Within r²SCAN, CdBeS2 (space group Pna21) is found to have an ε_∞ (r2SCAN) of 5.31.

Nb3Zr13N16 (space group Pm-3m, no. 221) was studied in r²SCAN, where its atomic volume equals 12 Å3/atom.

Within r²SCAN, γ-Ag3SI is found to have a shear modulus G of 11.0 GPa, an elastic modulus (E) of 30.6 GPa, a Poisson ratio of 0.39, a mass density of 6.78 g/cm3, a bulk modulus of elasticity of 47.0 GPa and a universal anisotropy of 0.26. As measured, Ag3SI (β, Pm-3m) has a density of 6.86 g/cm³ (single crystal, measured density).

Within HSE06, SrKBAs2O8 (space group Cc, no. 9) is found to have a calculated minimum vertical gap between the valence and conduction bands of 6.03 eV and a calculated band gap with SOC of 6.03 eV.

MnCrAs (space group P4/nmm, no. 129) was studied in r²SCAN, where its logarithmic volume derivative of the magnetic moment equals 0.70 and its bulk modulus of elasticity equals 68.9 GPa.

Mg on In's site in InAl4Sb5 (space group Imm2) (in the growth that favours it most) was studied in r2SCAN+rVV10 with HSE06 band edges, where its defect formation energy at mid-gap equals 0.03 eV.

Within EAM (force field), Ag2Au3 (space group C2/m, no. 12) (+2.4% biaxial strain in the (001) plane) (remark: without LO-TO splitting) is found to have a highest-frequency Γ mode without LO–TO splitting of 153 1/cm.

CrYB4 (space group Pbam, no. 55) was studied in r²SCAN, where its shear modulus G equals 211 GPa, its elastic modulus (E) equals 471 GPa, its Poisson ratio equals 0.11, its mass density equals 5.18 g/cm3, its bulk modulus of elasticity equals 202 GPa and its universal anisotropy equals 0.06. In experiments on CrYB4 (Pbam), the density is 5.14 g/cm³ (CrYB4 type).

FeIr2Ni8 (space group C2/m) was studied in PBEsol+DMFT, where its largest local d moment surviving at long times in the paramagnet equals 2.559 μB and its maximum short-time (τ = 0) d-shell moment equals 2.776 μB.

Within r2SCAN+rVV10 with HSE06 band edges, an orthorhombic CaNb2O6(100)/tetragonal ZnGa2Se4(100) stack is found to have a valence band offset ΔE_v (positive if lower in ZnGa2Se4) of 1.63 eV and a conduction band offset ΔE_c (positive if lower in ZnGa2Se4) of 4.49 eV.

Within r2SCAN + SOC, p-type transport in zircon (ZrSiO4) is found to have a Seebeck coefficient (1e+18 cm⁻³ doping, 600 K) of 751 μV/K, a Seebeck coefficient (1e+19 cm⁻³ doping, 600 K) of 553 μV/K, a Seebeck coefficient (1e+20 cm⁻³ doping, 600 K) of 357 μV/K and a Seebeck coefficient (1e+21 cm⁻³ doping, 600 K) of 185 μV/K.

Within r2SCAN and r2SCAN+rVV10, ordered Mg0.5Cd0.5Se (space group P3m1, no. 156) is found to have a maximum polar LO phonon wavenumber of 317 1/cm.